compound & space group & case & method & remark & result \\
\hline
Mg12Au2Ga5 & C2/m & - & r²SCAN & - & electron occupation of the 5d subshell per gold atom 9.7; E_F-referenced center of mass of the occupied Au 5d partial DOS -5.48 eV; electron occupation of the 4s subshell per gallium atom 1.6; E_F-referenced center of mass of the occupied Ga 4s partial DOS -6.38 eV; electron occupation of the 4p subshell per gallium atom 3.3; E_F-referenced center of mass of the occupied Ga 4p partial DOS -2.97 eV \\
Ba2ScSbO6 & Fm-3m & Si(Sb) & r2SCAN with HSE06 band edges & further charges may be stable & full width at half maximum of the emission band at 300 K for electron capture at charge 0 0.70 eV \\
Zr5In3 intermetallic & Cmmm & - & r²SCAN & - & unscreened intraband plasma energy 2.82 eV; ħω of the lowest plasmon 14.55 eV; solar absorptivity of the opaque material 41 %; T_lum (film thickness 10 nm) 23 %; hyperbolic bandwidth 0.00 eV; interband ε_2 averaged over 800–2500 nm 45 \\
monolayer BiOBr stacked on monolayer MgAl2Se4 & - & - & r2SCAN+rVV10 with HSE06 band edges & this method failed a lab check: barrier for holes & valence band offset (MgAl2Se4 relative to BiOBr) 2.585 eV \\
KSi2P3 & C2/c & Vac(P), 8f (0.15, 0.32, 0.82), growth conditions giving the lowest defect formation energy & r2SCAN with HSE06 band edges & - & defect formation enthalpy with the Fermi energy at midgap 1.94 eV \\
Sr3Pt3Sn intermetallic & Cmcm & - & r²SCAN & - & hyperbolic bandwidth 0.00 eV; interband ε_2 averaged over 800–2500 nm 27 \\
barium ruthenium copper nitride (Ba2RuCuN) & P4/mmm & 99Ru Mössbauer resonance & r2SCAN+rVV10 & - & Ru isomer shift relative to Ru metal 0.10 mm/s; Ru Mössbauer quadrupole coupling constant e²qQ -1.84 mm/s; Ru-site V_zz -23.8 ×10²¹ V/m²; EFG asymmetry parameter η at the Ru site 0.00 \\
TaNbCrMn intermetallic & P4mm & - & r2SCAN + spin-orbit coupling & - & orbital moment of Ta for c-axis magnetisation -0.020 μ_B; orbital moment of Nb for c-axis magnetisation -0.007 μ_B; orbital moment of Cr for c-axis magnetisation -0.014 μ_B \\
RbFeBP2O8(OH) & P2_1/c & - & r2SCAN+U & - & H-site V_zz 4.32 ×10²¹ V/m²; EFG asymmetry parameter η at the H site 0.07; modulus of the hydrogen nuclear quadrupole coupling e²Qq/h 0.298 MHz; frequency of the uppermost H NQR line 0.229 MHz; B-site V_zz -0.20 ×10²¹ V/m²; EFG asymmetry parameter η at the B site 0.57 \\
half-Heusler MgNiBi & F-43m & - & r²SCAN & - & ⟨V_Bader⟩(Mg) 6.5 Å3; ⟨V_Bader⟩(Ni) 20.1 Å3; ⟨V_Bader⟩(Bi) 33.0 Å3 \\
defect chalcopyrite ZnIn2Se4 & - & - & r2SCAN+rVV10 and r2SCAN & signs depend on the cell's orientation & piezoelectric charge coefficient d14 -6.7 pC/N; piezoelectric charge coefficient d15 2.3 pC/N; piezoelectric charge coefficient d31 1.8 pC/N; piezoelectric charge coefficient d36 -7.8 pC/N \\
Ca2Pd3Si & R-3m & - & r²SCAN & - & elastic constant C11 174 GPa; elastic constant C12 64.1 GPa; elastic constant C13 67.5 GPa; elastic constant C33 191 GPa; elastic constant C44 24.4 GPa; elastic constant C14 1.6 GPa \\
C16H20FeLiN & P-1 & - & r2SCAN+rVV10 & - & ⟨V_Bader⟩(Li) 3.3 Å3; ⟨V_Bader⟩(Fe) 10.2 Å3; ⟨V_Bader⟩(C) 9.7 Å3; ⟨V_Bader⟩(N) 10.7 Å3; ⟨V_Bader⟩(H) 6.8 Å3 \\
MgSn2Bi intermetallic & P2_1/m & - & r2SCAN+rVV10 & - & E_F-referenced center of mass of the occupied Bi 6p partial DOS -2.62 eV \\
sodium gold telluride (NaAuTe) & P6_3/mmc & - & r2SCAN+rVV10 & - & bulk modulus divided by modulus of rigidity 2.93; longitudinal elastic wave velocity (v_l) 2.76 km/s; shear wave velocity 1.34 km/s; average sound velocity 1.50 km/s; Debye temperature 152 K; glass limit of κ_lat 0.35 W/(m·K) \\
Sr2PdAg3In4 intermetallic & P-4m2 & - & r²SCAN & - & L* value 89; a* coordinate in CIELAB color space -4; colour coordinate b* 13; C*_ab 13 \\
HfZrGe2O8 & I-4m2 & holes & HSE06 + spin-orbit coupling & - & largest ratio of power factor to scattering time at 300 K 30 ×10¹⁰ W/(m K² s); largest ratio of power factor to scattering time at 600 K 54 ×10¹⁰ W/(m K² s); largest ratio of power factor to scattering time at 900 K 65 ×10¹⁰ W/(m K² s) \\
Ba2ScMoO6 & I4/mmm & - & r2SCAN+U shifted to the HSE06 gap & - & ordinary index n_o at 589 nm (E ⊥ c) 2.36; n_c(589 nm) 2.41 \\
barium indium arsenide (BaIn2As2) & P2/m & temperature: 600 K & r2SCAN+rVV10 & - & 50% thermal conductivity accumulation frequency 34 1/cm; 90% thermal conductivity accumulation frequency 83 1/cm \\
BaAu2Al intermetallic & Pnma & (100)-oriented surface, Al termination above Ba & r²SCAN & - & outward shift δz of outer Al atoms with respect to mid-slab -0.18 Å \\
In2PdNi intermetallic & P4/mmm & +4.5% shear, axes [001] and [100] & r²SCAN & - & N(E) within ~0.2 eV of E_F 0.379 states/eV per atom; average band velocity magnitude at E_F 8.294 10⁵ m/s; strain energy E_s 6.273 meV/atom; shearing stress (τ) 2.800 GPa \\
scandium rhodium silicide (ScRh4Si2) & Pnma & - & r²SCAN & - & Sc-site V_zz 1.98 ×10²¹ V/m²; EFG asymmetry parameter η at the Sc site 0.58; modulus of the scandium nuclear quadrupole coupling e²Qq/h 10.5 MHz; frequency of the uppermost Sc NQR line 2.17 MHz \\
tantalum cobalt germanide (TaCo4Ge5) & P4/mmm & - & r²SCAN & - & cell volume per atom 13 Å³ per atom \\
potassium samarium fluoride (KSmF4) & Pnma & (101)-oriented surface, F termination above a half layer of F, K, a half layer of F and Sm & r²SCAN & - & surface energy σ 0.6 J/m2 \\